harmonic phonons (r2SCAN+U, with PBEsol+U's Born charges) run on MnVF4 (space group P2/m, no. 10) finished: ratio of upper to lower edge of the lowest phonon band gap (r2SCAN+U, 1 if no gap) = 1, r2SCAN+U ZPE = 49.6 meV/atom, vibrational contribution to the entropy at T = 298 K from r2SCAN with a Hubbard U correction = 144.0 J/(mol K), CV at 298 K (harmonic, r²SCAN+U) = 128.4 J/(mol K)
r2SCAN+U run on Cs3Fe2F9 (space group P6_3/mmc, no. 194) finished: molar heat capacity at constant volume at 50 K = 109 J/(mol K), molar heat capacity at constant volume at 100 K = 192 J/(mol K), molar heat capacity at constant volume at 200 K = 273 J/(mol K), molar heat capacity at constant volume at 298 K = 308 J/(mol K), molar heat capacity at constant volume at 600 K = 337 J/(mol K), molar heat capacity at constant volume at 1000 K = 344 J/(mol K)
PBEsol+DMFT run on CrIr5 (space group P-62m, no. 189) finished: γ = 11.982 mJ/(mol K²)
r2SCAN+rVV10 run on Cs3Sc2HfTe6 (space group C2/m, no. 12) finished: hull distance = 27 meV/atom, cohesion energy = 4.04 eV atom⁻¹, density of states at the Fermi energy = 0.43 per eV per atom, unrenormalised electronic heat capacity coefficient = 12.1 mJ/(mol K²), mass density = 5.70 g/cm^3, formation energy E_f calculated with spin–orbit coupling (SOC) = -1.332 eV atom⁻¹
r2SCAN run on MnCoGe (space group P-62m, no. 189) finished: hull distance = 83 meV/atom, cohesion energy = 4.10 eV atom⁻¹, density of states at the Fermi energy = 0.43 per eV per atom, unrenormalised electronic heat capacity coefficient = 3.06 mJ/(mol K²), mass density = 8.15 g/cm^3
r2SCAN run on Pt3CrO8 (space group P6_3mc, no. 186) finished: phonon contribution to the entropy (T = 50 K) = 12 J/(mol K), phonon contribution to the entropy (T = 100 K) = 42 J/(mol K), phonon contribution to the entropy (T = 200 K) = 118 J/(mol K), phonon contribution to the entropy (T = 298 K) = 192 J/(mol K), phonon contribution to the entropy (T = 600 K) = 365 J/(mol K), phonon contribution to the entropy (T = 1000 K) = 509 J/(mol K)
PET-OMAD, anharmonic (SCPH), at 300 K, on a structure that the potential relaxed and DFT didn't run on Ti4N3 (space group Cmmm, no. 65), temperature: 300 finished: V(300 K) from SCPH with an ML potential = 10.59 Å³ per atom, MLP-based SCPH phonon entropy Sph at 300 K = 105.0 J/(mol K)
r2SCAN+rVV10 run on BaMnSi (space group Cmcm, no. 63) finished: hull distance = 34 meV/atom, cohesion energy = 3.90 eV atom⁻¹, density of states at the Fermi energy = 0.33 per eV per atom, unrenormalised electronic heat capacity coefficient = 2.31 mJ/(mol K²), mass density = 4.07 g/cm^3
r2SCAN run on BaY4S6 (space group Cmcm) finished: hull distance = 25 meV/atom, cohesion energy = 5.68 eV atom⁻¹, density of states at the Fermi energy = 0.31 per eV per atom, unrenormalised electronic heat capacity coefficient = 8.0 mJ/(mol K²), mass density = 4.30 g/cm^3
PET-OMAD-S (machine-learned potential) run on Na2LiPb (space group F-43m, no. 216) finished: frequency of the lowest Γ-point optical mode (negative values denote imaginary frequencies) = 98.12 cm^-1, mean linear expansion coefficient α at 300 K = 47.04 10⁻⁶/K, Grüneisen parameter at 300 K = 1.589, Cp at 300 K = 102.32 J/(mol K), S_298.15 = 173.68 J/(mol K)
r2SCAN run on half-Heusler ErPtSb finished: phonon contribution to the entropy (T = 50 K) = 16.2 J/(mol K), phonon contribution to the entropy (T = 100 K) = 48.6 J/(mol K), phonon contribution to the entropy (T = 200 K) = 93.9 J/(mol K), phonon contribution to the entropy (T = 298 K) = 122.7 J/(mol K), phonon contribution to the entropy (T = 600 K) = 174.0 J/(mol K), phonon contribution to the entropy (T = 1000 K) = 212.1 J/(mol K)
r2SCAN+U run on Ti2(SO4)3 (space group P-1, no. 2) finished: phonon contribution to the entropy (T = 50 K) = 24 J/(mol K), phonon contribution to the entropy (T = 100 K) = 80 J/(mol K), phonon contribution to the entropy (T = 200 K) = 192 J/(mol K), phonon contribution to the entropy (T = 298 K) = 287 J/(mol K), phonon contribution to the entropy (T = 600 K) = 508 J/(mol K), phonon contribution to the entropy (T = 1000 K) = 702 J/(mol K)
r2SCAN run on Hf2GeSb (space group R3m, no. 160) finished: hull distance = 87 meV/atom, cohesion energy = 5.40 eV atom⁻¹, density of states at the Fermi energy = 0.50 per eV per atom, unrenormalised electronic heat capacity coefficient = 4.68 mJ/(mol K²), mass density = 10.37 g/cm^3, formation energy E_f calculated with spin–orbit coupling (SOC) = -0.617 eV atom⁻¹
r2SCAN+rVV10, harmonic, at constant volume run on CaSO4 (space group I-42m, no. 121) finished: lattice specific heat at 298 K in the harmonic approximation (r2SCAN) = 97.8 J/(mol K); vs measured: CaSO4 (anhydrite, Cmcm): heat capacity 23.82 cal/(mol K) (298 K, insoluble form)
PBEsol+DMFT run on PtNiSi (space group P4/nmm), (001) surface, 12.0 Å film finished: γ = 1.908 mJ/(mol K²)
r2SCAN run on TiVMo (space group Imma, no. 74) finished: hull distance = 65 meV/atom, cohesion energy = 5.03 eV atom⁻¹, density of states at the Fermi energy = 1.15 per eV per atom, unrenormalised electronic heat capacity coefficient = 8.10 mJ/(mol K²), mass density = 6.87 g/cm^3
r2SCAN run on Bi3IrO7 (space group Cmcm, no. 63) finished: hull distance = 32 meV/atom, cohesion energy = 4.22 eV atom⁻¹, density of states at the Fermi energy = 0.26 per eV per atom, unrenormalised electronic heat capacity coefficient = 6.7 mJ/(mol K²), mass density = 10.03 g/cm^3, formation energy E_f calculated with spin–orbit coupling (SOC) = -1.019 eV atom⁻¹
PBEsol+DMFT run on TaMn2B (space group Cmcm, no. 63) finished: γ = 7.676 mJ/(mol K²)
r2SCAN+rVV10 run on Y2RhTe (space group R3m, no. 160) finished: hull distance = 105 meV/atom, cohesion energy = 5.39 eV atom⁻¹, density of states at the Fermi energy = 0.61 per eV per atom, unrenormalised electronic heat capacity coefficient = 5.76 mJ/(mol K²), mass density = 6.46 g/cm^3, formation energy E_f calculated with spin–orbit coupling (SOC) = -1.125 eV atom⁻¹
r2SCAN run on Ca6Mg7 (space group R-3m, no. 166) finished: hull distance = 28 meV/atom, cohesion energy = 1.96 eV atom⁻¹, density of states at the Fermi energy = 0.77 per eV per atom, unrenormalised electronic heat capacity coefficient = 23.5 mJ/(mol K²), mass density = 1.69 g/cm^3
r2SCAN run on Ba8AgGe2 (space group C2/m) finished: hull distance = 51 meV/atom, cohesion energy = 2.79 eV atom⁻¹, density of states at the Fermi energy = 0.49 per eV per atom, unrenormalised electronic heat capacity coefficient = 12.6 mJ/(mol K²), mass density = 4.63 g/cm^3
r2SCAN run on doubly substituted Ag9In4 (Ag → Au at 7 of 36 Ag sites, In → Sn at 6 of 16 In sites) finished: relative formation volume = -5.02 %, enthalpy of formation from the elements = -0.0619 eV/atom, signed distance to the convex hull of competing phases (negative if stable) = 0.050 eV/atom
PBEsol+DMFT run on CdRhTe (space group F-43m) finished: γ = 4.206 mJ/(mol K²)
PBEsol+DMFT run on YCuO3 (space group R-3c, no. 167) finished: γ = 4.210 mJ/(mol K²)
r2SCAN run on SrPtIn6 (space group P4/mmm, no. 123) finished: hull distance = 5 meV/atom, cohesion energy = 3.21 eV atom⁻¹, density of states at the Fermi energy = 0.31 per eV per atom, unrenormalised electronic heat capacity coefficient = 5.84 mJ/(mol K²), mass density = 7.79 g/cm^3, formation energy E_f calculated with spin–orbit coupling (SOC) = -0.475 eV atom⁻¹
r2SCAN+rVV10 run on NiCoS4 (space group C2/m, no. 12) finished: hull distance = 100 meV/atom, cohesion energy = 4.08 eV atom⁻¹, density of states at the Fermi energy = 0.26 per eV per atom, unrenormalised electronic heat capacity coefficient = 3.72 mJ/(mol K²), mass density = 4.49 g/cm^3
r2SCAN run on MnV3S6 (space group P6_322, no. 182) finished: hull distance = 39 meV/atom, cohesion energy = 4.62 eV atom⁻¹, density of states at the Fermi energy = 0.36 per eV per atom, unrenormalised electronic heat capacity coefficient = 8.5 mJ/(mol K²), mass density = 3.92 g/cm^3
r2SCAN run on AuGa finished: relative formation volume = -3.50 %, enthalpy of formation from the elements = -42.2 kJ/mol, signed distance to the convex hull of competing phases (negative if stable) = -7.2 kJ/mol, Young's modulus (Y) = 80.9 GPa, bulk elastic modulus = 102 GPa, modulus of rigidity (G) = 30 GPa
PBEsol+DMFT run on RuIrO4 (space group Cmmm) finished: γ = 11.112 mJ/(mol K²)
r2SCAN run on LaCo2GeB (space group I4mm, no. 107) finished: hull distance = 81 meV/atom, cohesion energy = 5.11 eV atom⁻¹, density of states at the Fermi energy = 0.53 per eV per atom, unrenormalised electronic heat capacity coefficient = 6.20 mJ/(mol K²), mass density = 7.40 g/cm^3
r2SCAN run on Ta6NbPd (space group Cmmm, no. 65) finished: hull distance = 55 meV/atom, cohesion energy = 7.34 eV atom⁻¹, density of states at the Fermi energy = 0.82 per eV per atom, unrenormalised electronic heat capacity coefficient = 15.44 mJ/(mol K²), mass density = 15.26 g/cm^3, formation energy E_f calculated with spin–orbit coupling (SOC) = -0.056 eV atom⁻¹
r2SCAN run on Sc2ZrNiIr2Al3 (space group Amm2, no. 38) finished: hull distance = 60 meV/atom, cohesion energy = 5.71 eV atom⁻¹, density of states at the Fermi energy = 0.68 per eV per atom, unrenormalised electronic heat capacity coefficient = 14.31 mJ/(mol K²), mass density = 7.84 g/cm^3, formation energy E_f calculated with spin–orbit coupling (SOC) = -0.882 eV atom⁻¹